Simulation summary

r2SCAN meta-GGA predicts that Ti6GaSn2 (P-62m) has a calculated band gap with spin-orbit coupling of 0.00 eV.
r2SCAN meta-GGA gives Pt₂Fe₃ (I4/mmm, no. 139) a states at Fermi level with spin-orbit coupling of 0.53 per eV per atom and a cohesive energy with spin-orbit coupling of 5.07 eV/atom.